| compound | method | largest altermagnetic band splitting [eV] | average altermagnetic (AM) splitting of opposite-spin bands [eV] | energy by which the lowest altermagnetic ordering is favored over its best non-AM competitor [meV per magnetic atom] |
|---|---|---|---|---|
| norbergite-type Fe3BO6 | r²SCAN+U | 0.19 | 0.027 | 5.1 |